DFT results

According to r2SCAN, LiFeP (P4/nmm, No. 129) has a total spin moment per formula unit of 0.00 μB.
According to PBEsol, Pb2MnFeO6 (P4/mmm, No. 123) (remark: another spin order may be lower) has a magnetic moment of 6.32 μB/formula unit.
At the rev-vdW-DF2 level, Bi4TeS2 (R-3m, No. 166) shows a magnetic moment of 0.00 μB per formula unit.
At the PBE+U level, MgFeB3O7 (Cmme, No. 67) shows a total spin moment per formula unit of 0.00 μB.
At the PBE level, YMgNiAl3 (Cmcm, No. 63) shows a net magnetic moment of 0.00 μB/formula unit.
According to HSEsol, Li2VI3F (Immm, No. 71) (remark: another spin order may be lower) has a total magnetic moment per formula unit of 3.00 μB.
According to r2SCAN+rVV10, Bi2PdHfO6 (P21/c, No. 14) has a total magnetic moment per formula unit of 0.00 μB.
At the r2SCAN level, LiCo2Sn (Fm-3m, No. 225) shows a total spin moment of 3.0 μB per formula unit.
At the r2SCAN level, K3Sr2OsO6 (C2/m, No. 12) shows a total spin moment per formula unit of 0.00 μB.
At the r2SCAN level, Lu2NbO5(OH) (Cc, No. 9) shows a net magnetic moment per formula unit of 0.00 μB.
At the SOGGA level, Mn2Fe2PdNi3 (C2/m, No. 12) shows a magnetic moment of 0.00 μB per formula unit.
According to HSE06, LaIrRhO6 (P312, No. 149) (remark: not the ground state) has a magnetic moment of 3.00 μB/formula unit.